First-principles data

crystal & symmetry & method & result \\
\hline
Ag$_2$HgS$_4$Sn & I-42m, No. 121 & HSE06 & volume of the conventional unit cell 398.6 Å³; number of formula units Z 2 \\
AsIn$_3$P$_2$ & P3m1, No. 156 & PBE & cell volume 166.4 Å³; number of atoms in the cell 6; volume per atom 27.74 Å³ \\